Calculated properties

* NaAgBiCl6 (sodium silver bismuth chloride) (space group C2/c, #15): r²SCAN+rVV10 mean Bader charge on sodium atoms 0.89 e, mean Bader charge on silver atoms 0.87 e, mean Bader charge on bismuth atoms 1.77 e, mean Bader charge on chlorine atoms -0.59 e
* Sr-Al compound SrAl (space group Pmmn, #59): r2SCAN meta-GGA mean Bader charge on strontium atoms 1.16 e, mean Bader charge on aluminum atoms -1.16 e